tetragonal Zn₃S₂Se (P4̄m2, tetragonal)
functional: DFT-PBEsol
cell volume V: 243.1 Å³
number of atoms in the cell: 12

rhombohedral Hf₂CS (R3̄m, rhombohedral)
functional: DFT-r2SCAN
unit cell volume (hexagonal axes, 12 atoms): 180.7 Å³

orthorhombic Rh₃RuFe₄ (Cmmm, orthorhombic)
functional: DFT-r2SCAN
conventional cell volume: 215.0 Å³
number of atoms in the cell: 16

HfRuMoN3 (I4mm)
functional: DFT-PBEsol
volume of the unit cell: 127.6 Å³
number of atoms in the cell: 12